crystal  symmetry  method  result
orthorhombic RhSn$_8$Ge$_7$F$_{48}$  Fmmm  r²SCAN0  unit cell volume (256 atoms) 4611 Å³
monoclinic Li$_{10}$ZnAgCu$_2$  C2  vdW-DF-C09  volume of the unit cell 422.1 Å³; number of atoms in the cell 28
ScZnInO4  R3m  PBE  unit cell volume (hexagonal axes, 21 atoms) 276.7 Å³
rhombohedral ordered CsBr$_{0.5}$Cl$_{0.5}$  R$\bar{3}$m  PBEsol  unit-cell volume (hexagonal axes, 12 atoms) 523.7 Å³; volume per atom 43.64 Å³
tetragonal OsGaIn  I4mm  r²SCAN+rVV10  unit-cell volume (6 atoms) 97.43 Å³
orthorhombic InGaAsSb  Pmm2  PET-OMat-S (machine-learned potential)  unit cell volume 119.5 Å³; number of atoms in the cell 4
Mg2Sc2Pd3Pt9  I4/mmm  PBEsol  cell volume V 485.3 Å³; number of atoms in the cell 32
orthorhombic Zr$_3$NiSi$_3$  Cmcm  r2SCAN  cell volume 459.8 Å³; number of atoms in the cell 28
monoclinic Ba$_2$Al$_2$Bi$_3$  C2/m  r²SCAN+rVV10  volume of the conventional unit cell (Z = 4) 978.3 Å³
monoclinic CDP  P2$_1$/m  r²SCAN+rVV10  cell volume V 221.3 Å³; number of formula units Z 2
4Hb-tantalum(IV) sulfide  P6$_3$/mmc  r²SCAN+rVV10  unit cell volume (12 atoms) 232.1 Å³
cubic Hg$_3$Te$_2$Br$_2$  I2$_1$3  r²SCAN+rVV10  volume of the unit cell (28 atoms) 877.8 Å³